Calculated properties

SrLa4Se5 (I4/mmm, no. 139), (110) surface plane, thickness t = 12.1 Å
functional: r²SCAN+D3(BJ)
density of states within about 0.2 eV of the Fermi level: 0.551 states/eV per atom